We ran r2SCAN on In2 Sc1 Y4 (R-3m) and found that its reflectance (450 nm) is 40 %, its reflectance (550 nm) is 48 %, its reflectance (633 nm) is 50 % and its reflectance (650 nm) is 50 %.
When CaPdPtAl2 (P4/nmm) is calculated with r2SCAN, the reflectance (450 nm) is 61 %, the reflectance (550 nm) is 67 %, the reflectance (633 nm) is 71 % and the reflectance (650 nm) is 72 %.
When Ga3 Rh1 Y3 (C2/m) is calculated with r2SCAN, the reflectance (450 nm) is 42 %, the reflectance (550 nm) is 48 %, the reflectance (633 nm) is 51 % and the reflectance (650 nm) is 51 %.
When Ce2 P1 Rh6 (Fm-3m) is calculated with r2SCAN, the reflectance (450 nm) is 56 %, the reflectance (550 nm) is 56 %, the reflectance (633 nm) is 49 % and the reflectance (650 nm) is 49 %.
We ran r2SCAN on SrRuRhAs2 (I-4m2) and found that its reflectance (450 nm) is 42 %, its reflectance (550 nm) is 44 %, its reflectance (633 nm) is 47 % and its reflectance (650 nm) is 47 %.
When Ba1 Pb2 Sb2 (R-3m) is calculated with r2SCAN+rVV10, the reflectance (450 nm) is 58 %, the reflectance (550 nm) is 52 %, the reflectance (633 nm) is 49 % and the reflectance (650 nm) is 48 %.
We ran r2SCAN on Nb12RhAu3 (Pmmm) and found that its reflectance (450 nm) is 66 %, its reflectance (550 nm) is 65 %, its reflectance (633 nm) is 65 % and its reflectance (650 nm) is 66 %.
When Al6 Au1 Ba2 Si4 (R-3m) is calculated with r2SCAN, the reflectance (450 nm) is 47 %, the reflectance (550 nm) is 43 %, the reflectance (633 nm) is 42 % and the reflectance (650 nm) is 41 %.
When Hf3MoZn2 (Cmmm) is calculated with r2SCAN, the reflectance (450 nm) is 53 %, the reflectance (550 nm) is 50 %, the reflectance (633 nm) is 48 % and the reflectance (650 nm) is 48 %.
When Ca2Ni2Ga (C2/c) is calculated with r2SCAN, the reflectance (450 nm) is 50 %, the reflectance (550 nm) is 58 %, the reflectance (633 nm) is 60 % and the reflectance (650 nm) is 60 %.
When Be12 Co1 (I4/mmm) is calculated with r2SCAN, the reflectance (450 nm) is 50 %, the reflectance (550 nm) is 47 %, the reflectance (633 nm) is 50 % and the reflectance (650 nm) is 51 %.
When NiSb3 (Im-3) is calculated with r2SCAN, the reflectance (450 nm) is 54 %, the reflectance (550 nm) is 57 %, the reflectance (633 nm) is 60 % and the reflectance (650 nm) is 61 %.
We ran r2SCAN on Mg2Au3In (P4/mmm) and found that its reflectance (450 nm) is 84 %, its reflectance (550 nm) is 85 %, its reflectance (633 nm) is 85 % and its reflectance (650 nm) is 85 %.
When Al3 La1 Sc2 (P4/mmm) is calculated with r2SCAN, the reflectance (450 nm) is 58 %, the reflectance (550 nm) is 60 %, the reflectance (633 nm) is 60 % and the reflectance (650 nm) is 60 %.
When Au2AlBi (R-3m) is calculated with r2SCAN, the reflectance (450 nm) is 68 %, the reflectance (550 nm) is 74 %, the reflectance (633 nm) is 71 % and the reflectance (650 nm) is 72 %.
When CaCu4Ge2 (R-3m) is calculated with r2SCAN, the reflectance (450 nm) is 34 %, the reflectance (550 nm) is 63 %, the reflectance (633 nm) is 67 % and the reflectance (650 nm) is 67 %.
When In1 Ir1 Mg2 (P63/mmc) is calculated with r2SCAN, the reflectance (450 nm) is 50 %, the reflectance (550 nm) is 54 %, the reflectance (633 nm) is 51 % and the reflectance (650 nm) is 51 %.
We ran r2SCAN on Sr2PdIn2Sn4 (I4/mmm) and found that its reflectance (450 nm) is 64 %, its reflectance (550 nm) is 66 %, its reflectance (633 nm) is 65 % and its reflectance (650 nm) is 64 %.
When Ni1 Pt1 V6 (Pm-3) is calculated with r2SCAN, the reflectance (450 nm) is 60 %, the reflectance (550 nm) is 68 %, the reflectance (633 nm) is 70 % and the reflectance (650 nm) is 69 %.
We ran r2SCAN on Sb1 Sn2 Zr8 (C2/m) and found that its reflectance (450 nm) is 51 %, its reflectance (550 nm) is 53 %, its reflectance (633 nm) is 56 % and its reflectance (650 nm) is 57 %.
When MgTiNiRh (F-43m) is calculated with r2SCAN, the reflectance (450 nm) is 51 %, the reflectance (550 nm) is 49 %, the reflectance (633 nm) is 48 % and the reflectance (650 nm) is 48 %.
We ran r2SCAN on Ta1 Ti2 Zn1 (P4/mmm) and found that its reflectance (450 nm) is 53 %, its reflectance (550 nm) is 53 %, its reflectance (633 nm) is 51 % and its reflectance (650 nm) is 51 %.
When Ni2IrZnB (P4/mmm) is calculated with r2SCAN, the reflectance (450 nm) is 48 %, the reflectance (550 nm) is 56 %, the reflectance (633 nm) is 59 % and the reflectance (650 nm) is 60 %.
When Y3HfNi8 (R3m) is calculated with r2SCAN, the reflectance (450 nm) is 57 %, the reflectance (550 nm) is 63 %, the reflectance (633 nm) is 69 % and the reflectance (650 nm) is 69 %.
We ran r2SCAN on Nb1 Sc1 Zn4 (F-43m) and found that its reflectance (450 nm) is 47 %, its reflectance (550 nm) is 52 %, its reflectance (633 nm) is 49 % and its reflectance (650 nm) is 50 %.
When V4CH3 (R-3m) is calculated with r2SCAN, the reflectance (450 nm) is 55 %, the reflectance (550 nm) is 56 %, the reflectance (633 nm) is 58 % and the reflectance (650 nm) is 58 %.
We ran r2SCAN on Al2 Li2 Pt1 (R-3m) and found that its reflectance (450 nm) is 39 %, its reflectance (550 nm) is 60 %, its reflectance (633 nm) is 66 % and its reflectance (650 nm) is 67 %.
When Al4 Cu1 Pd3 Y2 (P-4m2) is calculated with r2SCAN, the reflectance (450 nm) is 43 %, the reflectance (550 nm) is 66 %, the reflectance (633 nm) is 74 % and the reflectance (650 nm) is 75 %.
When BaOsGa3 (Pm-3m) is calculated with r2SCAN, the reflectance (450 nm) is 43 %, the reflectance (550 nm) is 39 %, the reflectance (633 nm) is 37 % and the reflectance (650 nm) is 36 %.
When Ca1 Ni2 Sn1 (R-3m) is calculated with r2SCAN, the reflectance (450 nm) is 46 %, the reflectance (550 nm) is 43 %, the reflectance (633 nm) is 40 % and the reflectance (650 nm) is 42 %.
When Sb5Se5S2 (C2/m) is calculated with r2SCAN+rVV10, the reflectance (450 nm) is 51 %, the reflectance (550 nm) is 49 %, the reflectance (633 nm) is 49 % and the reflectance (650 nm) is 49 %.
When C2 In1 S1 Y4 (P-6m2) is calculated with r2SCAN, the reflectance (450 nm) is 26 %, the reflectance (550 nm) is 36 %, the reflectance (633 nm) is 40 % and the reflectance (650 nm) is 41 %.